{"formula": "Ni2GaGeO6", "sg": "R3", "xc": "r²SCAN+U", "crystallographic density D_x [g/cm3]": 6.23}
{"formula": "NbNF₂", "sg": "P2₁/c", "xc": "r²SCAN+rVV10", "crystallographic density D_x [g/cm3]": 4.65, "E_hull (compound itself excluded from the hull) [meV per atom]": 10, "cohesion energy [eV/atom]": 5.80}
{"formula": "Ca₃MgFe₂(CO₃)₆", "sg": "P1̄", "xc": "r²SCAN+U", "crystallographic density D_x [g/cm3]": 3.14, "E_hull (compound itself excluded from the hull) [meV per atom]": 1}
{"formula": "Pt₂Mg₃Ag₃", "sg": "R3̄m", "case": "2 + 2 superlattice", "xc": "r2SCAN", "crystallographic density D_x [g/cm3]": 9.699, "average nearest-neighbor distance ⟨d_NN⟩ [Å]": 2.737, "unit-cell parameter a [Å]": 5.783, "length of lattice vector c [Å]": 27.90, "average distance between Ag and its 12 nearest neighbours [Å]": 2.892, "average distance between Mg and its 12 nearest neighbours [Å]": 2.867}
{"formula": "melt-quenched amorphous Ta₀.₅Nb₀.₃₅La₀.₁₅O₂.₃₅", "xc": "r²SCAN+rVV10", "remark": "a learned potential made the glass", "mass density ρ_m [g/cm3]": 6.29}
{"formula": "BaMg₂Te₃", "sg": "C2/m", "xc": "r2SCAN", "crystallographic density D_x [g/cm3]": 4.89, "E_hull (compound itself excluded from the hull) [meV per atom]": 93, "cohesion energy [eV/atom]": 3.37}
{"formula": "massicot (lead(II) oxide)", "xc": "optB86b-vdW", "crystallographic density D_x [g/cm3]": 9.49, "E_hull (compound itself excluded from the hull) [meV per atom]": -190, "experiment": "density = 9.64 g/cm³ (yellow, orthorhombic (massicot), 303 K, X-ray)"}
{"formula": "MnRhAs", "sg": "Pnma", "xc": "r2SCAN", "crystallographic density D_x [g/cm3]": 8.55}